Compound	Space group	Theory	Result
P4ON6	Pnnm	r2SCAN meta-GGA	mean electron effective mass 0.67 electron masses
MgVO3	Cmcm	r2SCAN meta-GGA	largest atomic moment 0.71 μB; magnetisation 0.00 T; lead of parallel spins over the best other order -1 meV per magnetic atom